Calculated properties

Crystal; Space group; Case; Functional; Remark; Result
K₆Na₃AlSb₄; P6₃/mmc; -; r2SCAN+rVV10; -; ΔHf -0.60 eV/atom
BaCuSeF; P4/nmm; Pm on Cu's site; r2SCAN with HSE06 band edges; 4f levels left out; "ε(2-/-) − Ev 2.25 eV; Ec − ε(2-/-) 0.29 eV"
Ca₂BiF₂; I4/mmm; -; DFT-r2SCAN; -; "width of the energy range where the principal components of Re ε differ in sign 2.29 eV; average imaginary part of the interband relative permittivity (800–2500 nm) 0.17"
FrOsF₆; R3̄m; +2% biaxial strain in the (10-10) plane; DFT-HSE06; -; calculated Eg 3.73 eV